Computed values

Task: estimate the r2SCAN result for CrNi₉Sn₂ in P4/mmm.
Answer: net moment 0.16 μB per atom